First-principles data

Within r²SCAN, PtPd3B (Imma, #74) is found to have an electronic density of states at the Fermi level N(EF) of 0.33 per eV per atom.
Au9Ag2Mg (P4/mmm, #123) was studied in r²SCAN, where its electronic density of states at the Fermi level N(EF) equals 0.27 per eV per atom.
Within r²SCAN+rVV10, SnSrRbSe3 (Cmcm, #63) is found to have an electronic density of states at the Fermi level N(EF) of 0.075 per eV per atom.
CoNbB2 (Pnma, #62) was studied in r²SCAN, where its electronic density of states at the Fermi level N(EF) equals 0.37 per eV per atom.
Within r²SCAN, Cr3N2 (C2/m, #12) is found to have an electronic density of states at the Fermi level N(EF) of 0.40 per eV per atom.
Within r²SCAN, Y3Cu4Si2 (P-62m) is found to have an electronic density of states at the Fermi level N(EF) of 0.48 per eV per atom.
Within r²SCAN, Au5SnGe (P4/mmm) is found to have an electronic density of states at the Fermi level N(EF) of 0.33 per eV per atom.
Within r²SCAN, SnPtPd2 (F-43m, #216) is found to have an electronic density of states at the Fermi level N(EF) of 0.41 per eV per atom.
Within r²SCAN, GaMoNbC (P63mc, #186) is found to have an electronic density of states at the Fermi level N(EF) of 0.53 per eV per atom.
Al2CaSr2Sb4 (C2/m, #12) was studied in r²SCAN+rVV10, where its electronic density of states at the Fermi level N(EF) equals 0.025 per eV per atom.
Within r²SCAN, AlAgMg2 (Amm2, #38) is found to have an electronic density of states at the Fermi level N(EF) of 0.30 per eV per atom.
Pd5Rh4Ge4 (I4/m, #87) was studied in r²SCAN, where its electronic density of states at the Fermi level N(EF) equals 0.59 per eV per atom.